La3CoO6 (Cmc2_1), temperature: 300 K; r2SCAN+U; cubic-to-harmonic force ratio in percent at classical thermal displacements 18; percentage share of four-phonon interactions in the scattering of heat-conducting phonons 6; off-diagonal contribution to lattice thermal conductivity in percent 13
TaOBr3 (C2/m), at 300 K; r2SCAN+rVV10; cubic-to-harmonic force ratio in percent at classical thermal displacements 17; percentage share of four-phonon interactions in the scattering of heat-conducting phonons 13; off-diagonal contribution to lattice thermal conductivity in percent 3
Na2BeF4 (P2_1/c), temperature: 300 K; r2SCAN; cubic-to-harmonic force ratio in percent at classical thermal displacements 21; percentage share of four-phonon interactions in the scattering of heat-conducting phonons 15; off-diagonal contribution to lattice thermal conductivity in percent 39
NiRuSbO6 (P-31c), temperature: 300 K; r2SCAN+U; cubic-to-harmonic force ratio in percent at classical thermal displacements 13; percentage share of four-phonon interactions in the scattering of heat-conducting phonons 5; off-diagonal contribution to lattice thermal conductivity in percent 3